Computed values

| Crystal | Space group | System | Theory | Acceptor CTL w.r.t. VBM [eV] | Deepest defect energy level (above the VBM or below the CBM, whichever is closer) [eV] |
|---|---|---|---|---|---|
| Hf2ON2 | Iba2 | Sc on Hf's site | r2SCAN, against HSE06's band edges | 0.32 | 0.32 |